Computed values

Q: What does r²SCAN0 give for Au$_3$NbTe$_4$ in P$\bar{4}$3m (-3% biaxial (110) strain at constant perpendicular cell length)?
A: The calculated band gap is 2.23 eV.

Task: estimate the r2SCAN result for YPd$_6$Si in P4/mmm.
Answer: atomic volume 15.7 Å3/atom

Q: What does r²SCAN+rVV10 give for GaAs(110) [F$\bar{4}$3m] covered by LiRhO$_2$(10$\bar{1}$4) [R$\bar{3}$m]?
A: The work of separation (WoS) is 1.49 J m⁻², the shortest interatomic distance across the interface is 1.93 Å and the dipole-induced potential shift at the interface is -0.660 eV.

Q: What does r²SCAN+rVV10 give for a Ba$_2$As(1 1 0) slab in I4/mmm (terminated by a half-occupied layer of Ba over BaAs)?
A: The work function Φ is 2.11 eV.